Task: estimate the the study of doping limits (r2SCAN+rVV10, against HSE06's band edges) result for tetragonal MgGaAlTe₄ in I4̄, tetragonal.
Answer: depth of the n-type pinning level below the bottom of the conduction band 0.50 eV and p-type pinning energy relative to the VBM 0.75 eV